| Compound | Space group | System | Functional | Result |
|---|---|---|---|---|
| Bi₂CuInO₂S₂ | P-4m2, #115 | - | WC | average DOS within approximately ±0.2 eV of the Fermi level 0.303 states/eV per atom |
| Hf2B3C | Imm2 | - | MN15-L | average DOS within approximately ±0.2 eV of the Fermi level 0.268 states/eV per atom |
| Ga₃Rh₂CuSc₃ | P-62m, #189 | - | GGA-PBEsol | average DOS within approximately ±0.2 eV of the Fermi level 0.626 states/eV per atom |
| Zn₃CoLa | Pm-3m, #221 | P = 10 GPa | GGA-PBEsol | average DOS within approximately ±0.2 eV of the Fermi level 0.757 states/eV per atom; maximum site-projected spin moment 0.000 μB |
| Sn₄MoC₅ | P3m1, #156 | - | optB88-vdW | average DOS within approximately ±0.2 eV of the Fermi level 0.339 states/eV per atom |
| NbW₂ | Cmcm, #63 | +2.4% (100) biaxial strain, out-of-plane dimension fixed | HSE | average DOS within approximately ±0.2 eV of the Fermi level 0.393 states/eV per atom; strain energy 35.64 meV atom⁻¹; mean biaxial stress (tension positive) 13.81 GPa |
| Zn₄YBa | Immm, #71 | keeping the CaYZn₄ lattice | r²SCAN | average DOS within approximately ±0.2 eV of the Fermi level 0.764 states/eV per atom |
| Sn₂Si₇C | R3m, #160 | - | GGA-PBEsol | average DOS within approximately ±0.2 eV of the Fermi level 0.121 states/eV per atom; arithmetic mean of the Voigt and Reuss shear moduli 46.86 GPa; E_VRH 119.0 GPa; C11 148.7 GPa; C12 51.50 GPa; C13 47.77 GPa |
| PtCoIr₂ (11-20) | R3m, #160 | film thickness 8.1 Å | r²SCAN | average DOS within approximately ±0.2 eV of the Fermi level 1.111 states/eV per atom; spin polarisation near the Fermi level -12.15 %; maximum site-projected spin moment 2.223 μB |
| Ti₄PAsBiSb | P2/m, #10 | biaxially strained by -3% in the (001) plane | r²SCAN | average DOS within approximately ±0.2 eV of the Fermi level 0.641 states/eV per atom; strain energy 17.80 meV atom⁻¹; mean biaxial stress (tension positive) -5.029 GPa |
| AgW₅ | Cmmm, #65 | +2% (001) biaxial strain, out-of-plane dimension fixed | HISS | average DOS within approximately ±0.2 eV of the Fermi level 0.543 states/eV per atom; strain energy 26.62 meV atom⁻¹; mean biaxial stress (tension positive) 12.51 GPa |
| Al₃Fe₂ | P-3m1, #164 | keeping the Fe₂Ga₃ lattice | MS-PBEl | average DOS within approximately ±0.2 eV of the Fermi level 0.550 states/eV per atom; spin polarisation near the Fermi level -52.99 %; maximum site-projected spin moment 2.099 μB |